First-principles data

compound & symmetry & functional & B0 [GPa] \\
\hline
orthorhombic MgFe2Al10 & No. 63 & DFT (r2SCAN) & 95 \\